{"compound": "HgCd3Sb3As2P3", "space_group": "P21", "system": "(112) surface", "method": "r2SCAN", "remark": "may be polar", "surface formation energy [J/m^2]": 0.49}